Computed values

formula	symmetry	method	remark	result
InGaAl3P5	R3m, #160	GFN1-xTB (tight binding)	-	cell volume (hexagonal axes) 676.9 Å³; number of formula units Z 3
C2H4Sb4	P21/c	vdW-DF-cx	-	cell volume 720.4 Å³; number of formula units Z 4; volume per atom 18.01 Å³
InB2AlSb4	R3m	r²SCAN	-	cell volume (hexagonal axes) 597.8 Å³; number of atoms in the cell 24; volume per atom 24.91 Å³
NaLi2Cd3P3	I-4m2, #119	r²SCAN	-	cell volume (Z = 2) 356.0 Å³
CaFe2O4-type strontium indate	-	r²SCAN+D3(BJ)-ATM	-	cell volume (Z = 4) 369.5 Å³
ZrTaC2	P-3m1	r²SCAN+SOC	-	cell volume 144.1 Å³; number of formula units Z 3; volume per atom 12.01 Å³
spinel ZnGa2O4	Fd-3m	SCAN+rVV10	-	cell volume 576.3 Å³; number of atoms in the cell 56; volume per atom 10.29 Å³
K2MgZrMo4O16	C2/m, #12	r²SCAN	-	cell volume 828.5 Å³; number of atoms in the cell 48
GeC7	P-43m, #215	GFN1-xTB (tight binding)	-	cell volume 57.07 Å³; number of formula units Z 1
Zn4SnTe4Se	Cm, #8	HSE06	-	cell volume 603.3 Å³; number of atoms in the cell 20; volume per atom 30.16 Å³
V2Sn2S5Se3	Pm, #6	rev-vdW-DF2	-	cell volume 257.2 Å³; number of formula units Z 1; volume per atom 21.43 Å³
zirconium trichloride (ZrCl3)	P6_3/mcm, #193	rev-vdW-DF2	-	cell volume (8 atoms) 211.0 Å³
PaCr2B6	Immm	r²SCAN	-	cell volume (18 atoms) 162.9 Å³; volume per atom 9.050 Å³
MoVPt2Se8	P2, #3	r²SCAN+rVV10	doubtful	cell volume (Z = 1) 259.1 Å³
Fe5Pb	Cmmm, #65	PET-OMat-S (machine-learned potential)	-	cell volume 165.3 Å³; number of atoms in the cell 12
KAs4O6I	P6/mmm, #191	optB86b-vdW	-	cell volume 221.3 Å³; number of formula units Z 1; volume per atom 18.44 Å³